Computed values

* C2/m Al2O3(100) on Fm-3m NaBr(100): r2SCAN+rVV10 separation work 0.259 J/m2, smallest cross-interface atomic separation 3.08 Å, dipole-induced potential shift at the interface 0.209 eV